With r2SCAN+rVV10, we obtain for La12Co5Pt (space group C2/m) a worst-axis ρ0λ of 34.6 ×10⁻¹⁶ Ω m² and a current spin polarization of -4 %.
Calculations on B20 CoSi (space group P213) with BLYP yield a m_spin(Co) of 0.00 μB.
Calculations on Ba3NpZr2O9 (space group P-3m1) with HSE06 yield a calculated Eg (direct) of 3.36 eV.
With r2SCAN, we obtain for huntite-type DyAl3(BO3)4 an E_form of -3.09 eV per atom.
With r2SCAN, we obtain for Co4Ir5 (space group Immm) a Fermi-level density of states g(EF) in the presence of SOC of 1.07 per eV per atom and an atomisation energy per atom including spin-orbit effects of 5.55 eV per atom.
With r2SCAN, we obtain for Hf2AlN MAX phase a plasma frequency along the a axis of 4.7 eV and a Drude plasma energy ħω_p in the c direction of 3.9 eV.
Calculations on Pm on Sr's site in Ruddlesden–Popper Sr3Ti2O7 (space group I4/mmm) (site 4e at 0 0 0.18, in the growth that favours it most) with r2SCAN with HSE06 band edges (remark: Its formation energy is below zero at every Fermi level, so either the crystal takes up this defect in bulk, or a competing phase that would limit it isn't listed) yield a defect formation energy at the valence band maximum (q = +1) of -3.81 eV and a defect formation energy at the valence band maximum (q = 0) of -0.37 eV.
With r2SCAN+rVV10, we obtain for BaZrAs (space group P4/nmm) a magnetization M of 0.00 μ_B/atom.